compound  space group  method  cell volume V [Å³]  number of atoms in the cell  volume per atom [Å³]
Cs8PbSn3Te12  C2  HSE06+D3  1924  48  40.09